Calculated properties

formula  symmetry  system  method  remark  ΔE_f [eV]
Mn1 O2  Pnnm  neutral lithium interstitial defect, 24-atom cell, from the pure elements  TM  doubtful: it includes the strain energy of another functional's geometry  -1.93
TiNi6Zn  P4/mmm  neutral Zn vacancy, 32-atom cell, from the pure elements  TM  doubtful: it includes the strain energy of another functional's geometry  2.85